Calculations on AgGa (R-3m) with r2SCAN yield a cell volume (hexagonal axes, 12 atoms) of 205.2 Å³ and a volume per atom of 17.10 Å³.
Calculations on NbTi3Si4 (Pm) with vdW-DF-cx yield a cell volume of 119.2 Å³ and a number of atoms in the cell of 8.
With r2SCAN, we obtain for Li8Fe3N6 (P-4m2) a cell volume of 154.5 Å³, a number of formula units Z of 1 and a volume per atom of 9.090 Å³.
With AM05, we obtain for wurtzite AlP (P63mc) a cell volume of 82.10 Å³ and a number of atoms in the cell of 4.
With HSE06, we obtain for In19AlSb4As16 (P1) a cell volume of 1173 Å³ and a number of atoms in the cell of 40.
With SevenNet-l3i5 (machine-learned potential), we obtain for K3TeO3F3 (R3) a cell volume (hexagonal axes) of 542.9 Å³ and a number of formula units Z of 3.
Calculations on manganese diselenide (MnSe2) (P63/mmc) with BEEF-vdW (remark: not the ground state) yield a cell volume of 133.3 Å³ and a number of formula units Z of 2.
Calculations on Sc4TeSe5 (C2) with r2SCAN yield a cell volume (20 atoms) of 505.6 Å³.